Simulation summary

[r²SCAN] lead monoxide (PbO) (P42/mmc): unit cell volume = 78.86 Å³, number of atoms in the cell = 4
[r²SCAN] Ta5NbN6 (P-6): cell volume = 136.6 Å³, number of atoms in the cell = 12
[HSE] CdZnGe2As4 (I-4): unit cell volume = 384.2 Å³, number of formula units Z = 2, volume per atom = 24.02 Å³
[GFN1-xTB (tight binding)] TaW2MoS8 (P1): unit cell volume = 200.7 Å³, number of formula units Z = 1, volume per atom = 16.73 Å³
[r²SCAN] AlGaSb2O8 (P2): volume of the unit cell (12 atoms) = 124.0 Å³
[PET-OMat-S+D3(BJ) (machine-learned potential)] silicon diphosphide (SiP2) (Pbam): unit cell volume = 458.8 Å³, number of atoms in the cell = 24
[MACE-MPA-0+D3(BJ) (machine-learned potential)] BaPb2Sc4O9 (R-3m): volume of the conventional unit cell (hexagonal axes) = 683.0 Å³, number of atoms in the cell = 48
[LDA] SrBrI (P4/nmm): unit cell volume = 191.3 Å³, number of formula units Z = 2
[r2SCAN+rVV10] SnIrS4 (C2/m): conventional cell volume (12 atoms) = 244.3 Å³
[rVV10] C6H6N2OSe2 (P21): unit cell volume = 393.3 Å³, number of atoms in the cell = 34
[GGA-PBEsol] thortveitite-type cadmium diarsenate: unit cell volume (22 atoms) = 308.9 Å³
[r²SCAN] Hf2Ta8CuC9N2 (R-3m): volume of the unit cell (hexagonal axes, Z = 3) = 763.6 Å³